Computed values

Crystal & Symmetry & Method & Remark & Result \\
\hline
CuI4Na3 & R-3m & MACE-MPA-0 (machine-learned potential) & - & unit cell volume (hexagonal axes) 754.5 Å³; number of atoms in the cell 24 \\
TaNb2Ag6In3 & Cmmm & BEEF-vdW & - & unit cell volume (Z = 2) 468.1 Å³; volume per atom 19.51 Å³ \\
AlAs2In6P5 & I4mm & PBEsol & - & unit cell volume 579.1 Å³; number of formula units Z 2 \\
HfSi (hafnium monosilicide) & Cmmm & WC & - & unit cell volume (Z = 2) 68.67 Å³ \\
InAlP2 & P3m1 & PBEsol & - & unit cell volume 364.1 Å³; number of formula units Z 4; volume per atom 22.76 Å³ \\
B20 rhodium germanide & - & r2SCAN & - & unit cell volume (Z = 4) 118.1 Å³ \\
Hf3Si3W2 & P63/mcm & PBE & - & unit cell volume 267.7 Å³; number of atoms in the cell 16 \\
As4NbZr3 & Pm-3m & r2SCAN & - & unit cell volume 159.9 Å³; number of atoms in the cell 8 \\
hexagonal palladium silicide & - & r2SCAN & - & unit cell volume (Z = 3) 127.4 Å³; volume per atom 14.16 Å³ \\
Ag2CrF8Ga & Cmmm & r²SCAN+U & - & unit cell volume 338.6 Å³; number of atoms in the cell 24 \\
HLi2PS4 & P1 & HSE06 & - & unit cell volume (Z = 1) 152.9 Å³; volume per atom 19.12 Å³ \\
HfNbO6Pb2 & P4/mmm & PBEsol & - & unit cell volume 135.2 Å³; number of atoms in the cell 10; volume per atom 13.52 Å³ \\
O12Sr4Ta3V & Im-3m & r²SCAN+U & - & unit cell volume (40 atoms) 518.0 Å³ \\
LuSI & Pmmn & r²SCAN+rVV10 & - & unit cell volume 192.7 Å³; number of formula units Z 2 \\
GaIn3Se2Te2 & C2 & PBEsol & - & unit cell volume 444.5 Å³; number of atoms in the cell 16 \\
BaGa4O7 & C2/c & r2SCAN & - & unit cell volume 720.0 Å³; number of formula units Z 4; volume per atom 15.00 Å³ \\
Al4Ga & I4/mmm & MACE-MPA-0 (machine-learned potential) & - & unit cell volume (10 atoms) 167.3 Å³ \\
altaite (lead telluride) & - & LDA & - & unit cell volume (Z = 4) 256.3 Å³; volume per atom 32.04 Å³ \\
MnRh5 & Cmmm & PBEsol & - & unit cell volume 160.2 Å³; number of formula units Z 2 \\
Cs4Au2AsP & Amm2 & PET-OMat-S (machine-learned potential) & - & unit cell volume (16 atoms) 606.3 Å³; volume per atom 37.89 Å³ \\
SeSn2Te & P4/mmm & LDA & - & unit cell volume (4 atoms) 111.1 Å³ \\
SrPd2Ag2Al & Cmmm & r2SCAN & - & unit cell volume (12 atoms) 233.4 Å³ \\
BaO3V & C2221 & r²SCAN+U & - & unit cell volume (40 atoms) 526.8 Å³ \\
Ag5Pt & P2/m & PBEsol & - & unit cell volume (6 atoms) 97.62 Å³; volume per atom 16.27 Å³ \\
ThTa2O7 & C2/m & r2SCAN & - & unit cell volume 500.4 Å³; number of formula units Z 4 \\
GeO4Si & I-4 & rigid-ion Morse (force field) & doubtful & unit cell volume 226.4 Å³; number of atoms in the cell 12; volume per atom 18.86 Å³ \\
Zr3ZnO & Imma & r2SCAN & - & unit cell volume (Z = 4) 342.8 Å³ \\
AlInO3 & P63/mmc & MACE-MPA-0 (machine-learned potential) & - & unit cell volume 112.3 Å³; number of atoms in the cell 10 \\
AgIrZn2 & P4/mmm & r2SCAN & - & unit cell volume (Z = 1) 58.12 Å³ \\
B4NiTi & P6/mmm & r2SCAN & - & unit cell volume (Z = 1) 47.64 Å³; volume per atom 7.940 Å³ \\
Cl6Tc & P-31m & BEEF-vdW & - & unit cell volume (Z = 1) 193.0 Å³ \\
AgHf4Rh & P4/mmm & r²SCAN+SOC & - & unit cell volume (6 atoms) 117.2 Å³ \\